Formula	Space group	System	Functional	Result
wurtzite gallium phosphide	P6₃mc	holes	r²SCAN + SOC	Seebeck coefficient at 300 K (doping 1e+18 per cm³) 470 μV/K; Seebeck coefficient at 300 K (doping 1e+19 per cm³) 281 μV/K; Seebeck coefficient at 300 K (doping 1e+20 per cm³) 121 μV/K; Seebeck coefficient at 300 K (doping 1e+21 per cm³) 38 μV/K
Li₂MoO₆Te	P2₁/c	-	r²SCAN	elastic constant (C11) 132 GPa; elastic constant (C12) 35.8 GPa; elastic constant (C13) 30.1 GPa; elastic constant (C22) 67.5 GPa; elastic constant (C23) 41.7 GPa; elastic constant (C33) 86.5 GPa
ZnSn₂PbTe₄	C2/m	-	PBEsol	lowest optical phonon at the zone centre (negative if imaginary) -34.44 cm⁻¹
Ni₁₂TiGe₃	P4/mmm	-	r²SCAN	electrons per atom (filled shells, Ti 3d) 2.9; band centre from the Fermi level (filled shells, Ti 3d) -2.78 eV; electrons per atom (filled shells, Ni 3d) 8.9; band centre from the Fermi level (filled shells, Ni 3d) -2.01 eV; electrons per atom (filled shells, Ge 4s) 1.5; band centre from the Fermi level (filled shells, Ge 4s) -9.83 eV